Simulation summary

- TiTaRe$_{3}$ (Fmm2, No. 42), at a pressure of 20 GPa: r2SCAN+rVV10 near-Fermi-level density of states (DOS, window half-width ≈ 0.2 eV) 0.537 states/eV per atom
- CaPtMnSi$_{2}$ (I$\bar{4}$m2, No. 119): PBEsol+DMFT largest long-lived d-shell local moment in the paramagnetic state 2.551 μB, maximum instantaneous local moment of a d shell 2.977 μB
- PbZn$_{2}$Se$_{2}$Te (P3m1, No. 156): SCAN hole effective mass (harmonic mean over directions) 0.465 m_e
- cobaltoblödite (Na$_{2}$Co(SO$_{4}$)$_{2}$·4H$_{2}$O): hybrid DFT (HSE06) maximum absolute site-projected moment within Co spheres 2.66 μB
- cubic InP (110)/tetragonal LaCuOS (102) heterointerface: r2SCAN+rVV10 with HSE06 band edges ΔE$_{v}$ (InP relative to LaCuOS) 0.11 eV, ΔE$_{c}$ (InP relative to LaCuOS) -1.37 eV
- Y$_{6}$TeO$_{12}$ (R$\bar{3}$, No. 148), tellurium-on-yttrium antisite defect (Te$_{Y}$): hybrid DFT (HSE06) (remark: further charges may be stable) transition level (3+/+) above E$_{v}$ 1.38 eV, transition level (3+/+) below E$_{c}$ 3.37 eV
- AlSi$_{6}$C$_{7}$H (P$\bar{3}$m1, No. 164), orbitals: Al C H Si: r2SCAN+rVV10 relative H-s weight at the conduction band edge of the isolated layer 0.00 %, relative Si-s weight at the conduction band edge of the isolated layer 0.00 %, monolayer CBM Si(p) fraction 48 %
- cubic TbMg (110) grown on rhombohedral Bi$_{2}$Te$_{3}$ (0001): r2SCAN+rVV10 shortest interatomic distance across the interface 2.70 angstrom
- Co2Ti3Nb(PO4)6 (R3): r2SCAN+U bulk modulus B$_{0}$ 131 GPa
- CaCN$_{2}$ (R$\bar{3}$m, No. 166), substitutional lanthanum impurity at the calcium site (La$_{Ca}$): hybrid DFT (HSE06) transition level (+/-) above E$_{v}$ 3.98 eV, transition level (+/-) below E$_{c}$ 0.84 eV
- Pb$_{6}$B$_{10}$O$_{21}$ (P$\bar{1}$, No. 2), vacant oxygen site (Va$_{O}$), 2i Wyckoff site with reduced coordinates (0.35, 0.42, 0.2): DD-RSH-CAM (remark: further charges may be stable) transition level (2+/0) above E$_{v}$ 4.06 eV, transition level (2+/0) below E$_{c}$ 1.46 eV
- Cs$_{5}$KI$_{6}$ (C2/m, No. 12): r2SCAN+rVV10 per-atom electron population of the occupied Cs(5p) states 6.0, cesium 5p band centre (filled states only, valence band top at zero) -6.84 eV, per-atom electron population of the occupied K(3p) states 6.0, potassium 3p band centre (filled states only, valence band top at zero) -12.34 eV, per-atom electron population of the occupied I(5p) states 5.8, iodine 5p band centre (filled states only, valence band top at zero) -0.37 eV
- FeMnPt$_{4}$Ni$_{4}$ (P4mm, No. 99): DFT-PBEsol (remark: not the ground state) near-Fermi-level density of states (DOS, window half-width ≈ 0.2 eV) 1.366 states/eV per atom, near-E$_{F}$ spin polarization -20.87 %, max. atomic spin moment m$_{s}$ 2.801 μB
- TiCuGaAl (Pmmm): DFT (r2SCAN) absorption cross section per unit volume of a small sphere in water from 400 to 700 nm 14 μm²/μm³, absorption cross section per unit volume of a small sphere in water from 700 to 1350 nm 7.0 μm²/μm³
- DyPaN$_{2}$Se (I4mm, No. 107): DFT (r2SCAN) (remark: 4f levels left out) energy above the hull (EAH) 0.0 meV per atom, calculated density 9.08 g/cm^3
- Y$_{3}$BiS$_{2}$ (P$\bar{3}$m1, No. 164): DFT (r2SCAN) optical reflectivity R at 450 nm 23 %, optical reflectivity R at 550 nm 35 %, optical reflectivity R at 633 nm 56 %, optical reflectivity R at 650 nm 58 %